In2Ni3Sn in P6/mmm by r2SCAN => Drude plasma frequency 5.1 eV, r.m.s. band velocity at the Fermi level 0.51 ×10⁶ m/s, spin-summed Fermi-level DOS 0.64 per eV per atom, λ 0.21, transport electron-phonon coupling constant 0.22, phonon energy at which the cumulative transport electron-phonon coupling reaches half its total 17 meV
BiSbTe3 in P2/m by MACE-MPA-0+D3(BJ) (machine-learned potential) => formation energy per atom -0.2 eV atom⁻¹
In2AsP in P-4m2 by HSE06 => calculated min. direct gap 0.89 eV
CoPdZn2 in P4/mmm by r2SCAN => average on-site plus induced spin moment μ_s per Co 1.53 μB
A-site-ordered BaMn2NdO6 by HSE06 (remark: 4f levels left out) => calculated energy gap for one spin direction 3.87 eV
GeHf2Si2W in Cmmm by r2SCAN+SOC => formation energy per atom -0.2 eV atom⁻¹
Hf2SSe5Zr in Cm, -1% (001) biaxial strain by HSE06+D3 => volume per atom 25 Å3/atom
Br5CY3 in P-1 by r2SCAN+rVV10 => electron effective mass for density of states calculations 2.8 m0, effective density of states for electrons at T = 300 K 1.2e+20 cm^-3, spacing of the two lowest CBs 0.54 eV, m_h* 1.1 m0, density of states effective mass of holes 1.8 m0, N_V (300 K) 6.3e+19 cm^-3
1T-TaS2 in P-3m1, Sn substituting for Ta, 1 in 18 by rVV10 (remark: doubtful: the cells may differ in a second way, such as a distortion that only some of them made, so their differences needn't come from the stated change) => density of electronic states g(E) within roughly 0.4 eV on either side of the Fermi level 0.456 states/eV per atom
C13H22O in P21 by r2SCAN+rVV10 => oxygen electric field gradient (V_zz) -17.6 ×10²¹ V/m², oxygen electric field gradient (EFG) asymmetry parameter 0.25, magnitude of the O quadrupole coupling constant 10.9 MHz, max. NQR freq. (O) 3.22 MHz
CRe2SiTb in Cmcm by r2SCAN => DOS at E_F with SOC 0.45 per eV per atom
Ni2Cu2Zn in C2/m by r2SCAN => ⟨q_Bader⟩(Ni) -0.12 e, ⟨q_Bader⟩(Cu) -0.02 e, ⟨q_Bader⟩(Zn) 0.28 e
As2La in P21/c by r2SCAN+rVV10 => average self-force constant of La 118 N/m, average self-force constant of As 112 N/m
EuP6N12H4 in Fmm2 by r2SCAN => europium electric field gradient (V_zz) -16.1 ×10²¹ V/m², europium electric field gradient (EFG) asymmetry parameter 0.04, magnitude of the Eu quadrupole coupling constant 351 MHz, max. NQR freq. (Eu) 105 MHz, hydrogen electric field gradient (V_zz) 3.37 ×10²¹ V/m², hydrogen electric field gradient (EFG) asymmetry parameter 0.17
O4Y2 in C2/m by r2SCAN => average self-force constant of Y 246 N/m, average self-force constant of O 193 N/m
S3SeTaW, chlorine-for-sulfur substitution (site 1 of 3) in a sheet, 1 of 18 replaced by vdW-DF3-opt1 (remark: doubtful) => vacuum work function 5.7 eV